Simulation summary

[r²SCAN] CoGa [C2/m]: 44 component of the elastic stiffness tensor in Voigt notation = 115 GPa, 55 component of the elastic stiffness tensor in Voigt notation = 60.4 GPa, 66 component of the elastic stiffness tensor in Voigt notation = 95.6 GPa, 15 component of the elastic stiffness tensor in Voigt notation = 31.0 GPa, 25 component of the elastic stiffness tensor in Voigt notation = 15.6 GPa, 35 component of the elastic stiffness tensor in Voigt notation = -21.8 GPa
[r²SCAN] La2Ni2Zn15 [R-3m]: lanthanum 5d occupation number per atom = 3.2, occupied La 5d band center relative to the Fermi level = -2.02 eV, lanthanum 4f occupation number per atom = 0.2, occupied La 4f band center relative to the Fermi level = -1.57 eV, nickel 3d occupation number per atom = 9.0, occupied Ni 3d band center relative to the Fermi level = -1.41 eV
[r2SCAN+rVV10] Ba3In4Bi2 [C2/m]: ε2 at 3 eV excluding the intraband (Drude) term = 15, ε2 at 5 eV excluding the intraband (Drude) term = 4.8
[r²SCAN] W5Ir6Pt [Immm]: tungsten 5d occupation number per atom = 4.9, occupied W 5d band center relative to the Fermi level = -3.50 eV, iridium 5d occupation number per atom = 7.9, occupied Ir 5d band center relative to the Fermi level = -3.81 eV, platinum 5d occupation number per atom = 8.8, occupied Pt 5d band center relative to the Fermi level = -4.38 eV
[r2SCAN+U] NaCrGe2O6 [C2/c]: 11 component of the elastic stiffness tensor in Voigt notation = 200 GPa, 12 component of the elastic stiffness tensor in Voigt notation = 69.4 GPa, 13 component of the elastic stiffness tensor in Voigt notation = 56.8 GPa, 22 component of the elastic stiffness tensor in Voigt notation = 175 GPa, 23 component of the elastic stiffness tensor in Voigt notation = 58.7 GPa, 33 component of the elastic stiffness tensor in Voigt notation = 224 GPa
[r²SCAN] Co4ZnAl5 [P4/mmm]: d ln μ/d ln V of the magnetic moment μ = 2.21, bulk modulus = 152 GPa
[r²SCAN] BaYF5 [C2/c], T = 300 K: cubic anharmonic force as a percentage of the harmonic force at classical thermal displacements = 18, percentage share of four-phonon interactions in the scattering of heat-conducting phonons = 13, Wigner coherence term as a percentage of total κL = 16
[r2SCAN+rVV10] MnVTe4 [P2/m]: 44 component of the elastic stiffness tensor in Voigt notation = 28.9 GPa, 55 component of the elastic stiffness tensor in Voigt notation = 12.4 GPa, 66 component of the elastic stiffness tensor in Voigt notation = 13.1 GPa, 15 component of the elastic stiffness tensor in Voigt notation = 0.1 GPa, 25 component of the elastic stiffness tensor in Voigt notation = -6.4 GPa, 35 component of the elastic stiffness tensor in Voigt notation = 7.2 GPa
[r²SCAN] Sc3NiPd2Ga3 [P-62m] (remark: metallic, and in good metals electrons carry most of the heat): B/G ratio = 3.01, speed of sound (longitudinal) = 5.01 km/s, transverse elastic wave velocity vt = 2.40 km/s, mean sound speed = 2.70 km/s, θ_Debye = 316 K, lower limit of lattice thermal conductivity = 0.84 W/m·K
[r2SCAN+rVV10] melt-quenched amorphous ZnO-Al2O3-GeO2-In2O3 (molar ratio 62.3:15:18:4.8) (remark: a learned potential made the glass): harmonic lattice specific heat CV at 100 K = 0.227 J g⁻¹ K⁻¹, harmonic lattice specific heat CV at 150 K = 0.331 J g⁻¹ K⁻¹, harmonic lattice specific heat CV at 200 K = 0.413 J g⁻¹ K⁻¹, harmonic lattice specific heat CV at 250 K = 0.475 J g⁻¹ K⁻¹, harmonic lattice specific heat CV at 300 K = 0.523 J g⁻¹ K⁻¹, harmonic lattice specific heat CV at 400 K = 0.586 J g⁻¹ K⁻¹
[r2SCAN+rVV10] P42/nmc ZrO2(001) on Pbca ZnAs(100): work of separation = 0.758 J m-2, shortest nearest-neighbour distance across the interface = 2.06 Å, interfacial dipole shift = -0.484 eV
[PBEsol+DMFT] Mn2ReAl5 [Amm2]: maximum long-time d-shell magnetic moment in the paramagnetic phase = 2.570 μ_B, max. d-shell μ_inst = 2.941 μ_B
[HSE06+D3] chalcopyrite CdSiSb2: net magnetic moment μ = 0.00 μB per atom
[PET-MAD-S 1.6 (machine-learned potential)] GeSi4C4Sn [Cm]: elastic-constant Debye temperature TD = 719.4 K
[r2SCAN+U] V3OF5 [C2/m], T = 600 K: 50% quantile of the κL-weighted phonon frequency distribution for a 100 nm grain size = 99 cm⁻¹, 90% quantile of the κL-weighted phonon frequency distribution for a 100 nm grain size = 228 cm⁻¹
[r2SCAN+rVV10] Tl5AsSe [P21/m]: nearest-neighbour bond length d(Tl–As) = 2.94 Å, nearest-neighbour bond length d(Tl–Se) = 2.98 Å